DFT results

## Sc$_3$CoC$_4$ in Immm, No. 71
r²SCAN results
unscreened free-electron (Drude) plasma energy: 2.34 eV
minimum Drude plasma frequency over polarization directions: 1.29 eV
lowest bulk plasmon energy: 21.84 eV
α$_s$ (opaque sample): 55 %
visible transmittance T$_{vis}$ at a film thickness of 10 nm: 32 %
width of the hyperbolic frequency range: 0.24 eV

## Nb$_5$Pt$_3$O in P6$_3$/mcm, No. 193
r²SCAN results
unscreened free-electron (Drude) plasma energy: 2.88 eV
minimum Drude plasma frequency over polarization directions: 2.02 eV
lowest bulk plasmon energy: 15.20 eV
α$_s$ (opaque sample): 40 %
visible transmittance T$_{vis}$ at a film thickness of 10 nm: 18 %
width of the hyperbolic frequency range: 0.00 eV

## InVF$_2$ in R-3m, No. 166
r2SCAN+U+rVV10 results
unscreened free-electron (Drude) plasma energy: 5.91 eV
lowest bulk plasmon energy: 5.87 eV
−ε$_1$/ε$_2$ at 633 nm: 4.8
α$_s$ (opaque sample): 34 %
average imaginary part of the interband relative permittivity (800–2500 nm): 7.7

## PrAuGe in P6$_3$mc, No. 186
r²SCAN results
unscreened free-electron (Drude) plasma energy: 2.21 eV
minimum Drude plasma frequency over polarization directions: 1.51 eV
lowest bulk plasmon energy: 12.95 eV
−ε$_1$/ε$_2$ at 633 nm: 0.25
α$_s$ (opaque sample): 46 %
visible transmittance T$_{vis}$ at a film thickness of 10 nm: 30 %

## Ag$_5$In in Amm2, No. 38
r²SCAN results
unscreened free-electron (Drude) plasma energy: 7.13 eV
minimum Drude plasma frequency over polarization directions: 6.78 eV
lowest bulk plasmon energy: 7.58 eV
−ε$_1$/ε$_2$ at 633 nm: 2.0
α$_s$ (opaque sample): 16 %
visible transmittance T$_{vis}$ at a film thickness of 10 nm: 33 %

## Y$_3$RuGa in Fmmm, No. 69
r²SCAN results
unscreened free-electron (Drude) plasma energy: 2.92 eV
minimum Drude plasma frequency over polarization directions: 2.80 eV
lowest bulk plasmon energy: 12.86 eV
α$_s$ (opaque sample): 44 %
visible transmittance T$_{vis}$ at a film thickness of 10 nm: 24 %
width of the hyperbolic frequency range: 0.00 eV

## ScZr2TaO in P4/mmm
r²SCAN results
unscreened free-electron (Drude) plasma energy: 4.46 eV
lowest bulk plasmon energy: 8.78 eV
−ε$_1$/ε$_2$ at 633 nm: 0.13
α$_s$ (opaque sample): 39 %
visible transmittance T$_{vis}$ at a film thickness of 10 nm: 20 %
width of the hyperbolic frequency range: 0.00 eV

## Zr$_4$N$_3$ in I4/mmm, No. 139
r²SCAN results
unscreened free-electron (Drude) plasma energy: 4.28 eV
minimum Drude plasma frequency over polarization directions: 4.19 eV
lowest bulk plasmon energy: 15.07 eV
−ε$_1$/ε$_2$ at 633 nm: 0.36
α$_s$ (opaque sample): 40 %
visible transmittance T$_{vis}$ at a film thickness of 10 nm: 32 %